InCd2LiTe4 (Pmn2_1, No. 31) by HSE → unit cell volume 548.8 Å³, number of atoms in the cell 16, volume per atom 34.30 Å³
ReMoO6 (Pmm2) by SevenNet-l3i5 (machine-learned potential) → unit cell volume (Z = 1) 111.4 Å³, volume per atom 13.93 Å³
rhombohedral LaAlO3 (R-3c) by r²SCAN → unit cell volume (hexagonal axes) 327.2 Å³, number of formula units Z 6, volume per atom 10.91 Å³
Ir4Ni2Ge3 (Amm2) by GGA-PBEsol → unit cell volume (Z = 2) 241.8 Å³
tantalum carbosulfide (Ta2CS2) (P3m1, No. 156) by r2SCAN+rVV10 → unit cell volume (5 atoms) 79.15 Å³
OsSrO3 (C2/m, No. 12) by r²SCAN → unit cell volume 306.0 Å³, number of formula units Z 4
MnAcTeO6 (P-31c, No. 163) by BEEF-vdW → unit cell volume 263.4 Å³, number of atoms in the cell 18
MgHfPb2O6 (F-43m) by GGA-PBEsol → unit cell volume 566.3 Å³, number of formula units Z 4